Computed values

Within PBEsol+D3(BJ), NaLi2Se3S6 in Imm2 (remark: doubtful: it includes the strain energy of another functional's geometry) is found to have a NaLi2Se9–NaLi2S9 mixing energy (Imm2 endmembers as reference) of 5.462 meV/atom.